Simulation summary

formula, space group, method, result, observed
PbSc2P, R-3m, r²SCAN+rVV10, bulk modulus 78 GPa, -
IrSc2Y, Pnma, r2SCAN meta-GGA, nearest neighbours (Sc–Ir) 2.67 Å; nearest neighbours (Y–Ir) 2.73 Å, -
hexagonal AlCe3, -, r²SCANh, lattice constant a 7.111 Å; lattice constant c 5.440 Å, "a = 7.05, c = 5.462 Å (α, A3)"
NiAg2Zn5, I4/mmm, r2SCAN meta-GGA, nearest neighbours (Ni–Zn) 2.56 Å; nearest neighbours (Zn–Zn) 2.56 Å; nearest neighbours (Ag–Zn) 2.74 Å, -